Computed values

- Sr3ZnPtO6 (R-3c), holes: r2SCAN + SOC Seebeck coefficient at 600 K (doping 1e+18 per cm³) 770 μV/K, Seebeck coefficient at 600 K (doping 1e+19 per cm³) 571 μV/K, Seebeck coefficient at 600 K (doping 1e+20 per cm³) 372 μV/K, Seebeck coefficient at 600 K (doping 1e+21 per cm³) 168 μV/K
- I-copper tungsten sulfide, holes: HSE06 + SOC Seebeck coefficient at 600 K (doping 1e+18 per cm³) 691 μV/K, Seebeck coefficient at 600 K (doping 1e+19 per cm³) 494 μV/K, Seebeck coefficient at 600 K (doping 1e+20 per cm³) 301 μV/K, Seebeck coefficient at 600 K (doping 1e+21 per cm³) 136 μV/K
- Ca2Bi2O2S3 (C2/m), holes: r2SCAN + SOC Seebeck coefficient at 600 K (doping 1e+18 per cm³) 588 μV/K, Seebeck coefficient at 600 K (doping 1e+19 per cm³) 390 μV/K, Seebeck coefficient at 600 K (doping 1e+20 per cm³) 203 μV/K, Seebeck coefficient at 600 K (doping 1e+21 per cm³) 83 μV/K
- zinc orthoborate (P-1, #2), holes: HSE06 + SOC Seebeck coefficient at 600 K (doping 1e+18 per cm³) 744 μV/K, Seebeck coefficient at 600 K (doping 1e+19 per cm³) 545 μV/K, Seebeck coefficient at 600 K (doping 1e+20 per cm³) 347 μV/K, Seebeck coefficient at 600 K (doping 1e+21 per cm³) 148 μV/K
- Bi3 S6 Sc1 (P21/m, #11), electrons: HSE06 + SOC Seebeck coefficient at 600 K (doping 1e+18 per cm³) -562 μV/K, Seebeck coefficient at 600 K (doping 1e+19 per cm³) -365 μV/K, Seebeck coefficient at 600 K (doping 1e+20 per cm³) -182 μV/K
- Cs3 F7 Ge1 (P4/mbm, #127), holes: r2SCAN + SOC Seebeck coefficient at 600 K (doping 1e+18 per cm³) 838 μV/K, Seebeck coefficient at 600 K (doping 1e+19 per cm³) 640 μV/K, Seebeck coefficient at 600 K (doping 1e+20 per cm³) 441 μV/K, Seebeck coefficient at 600 K (doping 1e+21 per cm³) 240 μV/K
- LaTeF (P63/mmc), holes: r2SCAN + SOC (remark: The undoped crystal's own electrons and holes change the coefficient by 10 μV/K or more up to 10¹⁸ per cm³ at 900 K, and the second set's often at heavier doping and lower temperature too. Those values hang on the gap, and on giving electrons and holes the same relaxation time. r2SCAN usually makes a gap too narrow. HSE06 gives these bands a gap of 1.36 eV) Seebeck coefficient at 600 K (doping 1e+18 per cm³) 511 μV/K, Seebeck coefficient at 600 K (doping 1e+19 per cm³) 317 μV/K, Seebeck coefficient at 600 K (doping 1e+20 per cm³) 155 μV/K, Seebeck coefficient at 600 K (doping 1e+21 per cm³) 73 μV/K
- h-boron nitride, holes: HSE06 + SOC Seebeck coefficient at 600 K (doping 1e+18 per cm³) 765 μV/K, Seebeck coefficient at 600 K (doping 1e+19 per cm³) 566 μV/K, Seebeck coefficient at 600 K (doping 1e+20 per cm³) 368 μV/K, Seebeck coefficient at 600 K (doping 1e+21 per cm³) 170 μV/K
- ordered Mg0.75Hg0.25Se (Pmn21, #31), holes: r2SCAN + SOC Seebeck coefficient at 600 K (doping 1e+18 per cm³) 671 μV/K, Seebeck coefficient at 600 K (doping 1e+19 per cm³) 473 μV/K, Seebeck coefficient at 600 K (doping 1e+20 per cm³) 279 μV/K, Seebeck coefficient at 600 K (doping 1e+21 per cm³) 110 μV/K
- PtGa (P213), electrons: HSE06 + SOC Seebeck coefficient at 600 K (doping 1e+18 per cm³) 31 μV/K, Seebeck coefficient at 600 K (doping 1e+19 per cm³) 31 μV/K, Seebeck coefficient at 600 K (doping 1e+20 per cm³) 30 μV/K, Seebeck coefficient at 600 K (doping 1e+21 per cm³) 20 μV/K
- O6 Rh1 Sr3 Y1 (R-3c, #167), electrons: r2SCAN + SOC (remark: The electrons are so heavy that they may hop rather than move in bands, which the calculation assumes) Seebeck coefficient at 600 K (doping 1e+18 per cm³) -845 μV/K, Seebeck coefficient at 600 K (doping 1e+19 per cm³) -647 μV/K, Seebeck coefficient at 600 K (doping 1e+20 per cm³) -448 μV/K, Seebeck coefficient at 600 K (doping 1e+21 per cm³) -251 μV/K
- CaMg2Bi2 (P-3m1), holes: HSE06 + SOC Seebeck coefficient at 600 K (doping 1e+18 per cm³) 414 μV/K, Seebeck coefficient at 600 K (doping 1e+19 per cm³) 258 μV/K, Seebeck coefficient at 600 K (doping 1e+20 per cm³) 114 μV/K
- Li2O (P42/mnm), electrons: HSE06 + SOC Seebeck coefficient at 600 K (doping 1e+18 per cm³) -576 μV/K, Seebeck coefficient at 600 K (doping 1e+19 per cm³) -379 μV/K, Seebeck coefficient at 600 K (doping 1e+20 per cm³) -192 μV/K, Seebeck coefficient at 600 K (doping 1e+21 per cm³) -59 μV/K
- polar orthorhombic hafnium oxide (Pca21, #29), electrons: HSE06 + SOC Seebeck coefficient at 600 K (doping 1e+18 per cm³) -774 μV/K, Seebeck coefficient at 600 K (doping 1e+19 per cm³) -575 μV/K, Seebeck coefficient at 600 K (doping 1e+20 per cm³) -378 μV/K, Seebeck coefficient at 600 K (doping 1e+21 per cm³) -191 μV/K
- As1 Ge1 P1 (P21, #4), electrons: HSE06 + SOC Seebeck coefficient at 600 K (doping 1e+18 per cm³) -535 μV/K, Seebeck coefficient at 600 K (doping 1e+19 per cm³) -339 μV/K, Seebeck coefficient at 600 K (doping 1e+20 per cm³) -160 μV/K, Seebeck coefficient at 600 K (doping 1e+21 per cm³) -58 μV/K
- monoclinic nickel diphosphide, holes: r2SCAN + SOC (remark: The undoped crystal's own electrons and holes change the coefficient by 10 μV/K or more up to 10¹⁹ per cm³ at 600 K and up to 10²⁰ at 900 K, and the second set's often at heavier doping and lower temperature too. Those values, of which some even have their sign reversed, hang on the gap, and on giving electrons and holes the same relaxation time. r2SCAN usually makes a gap too narrow) Seebeck coefficient at 600 K (doping 1e+18 per cm³) -81 μV/K, Seebeck coefficient at 600 K (doping 1e+19 per cm³) 475 μV/K, Seebeck coefficient at 600 K (doping 1e+20 per cm³) 354 μV/K, Seebeck coefficient at 600 K (doping 1e+21 per cm³) 165 μV/K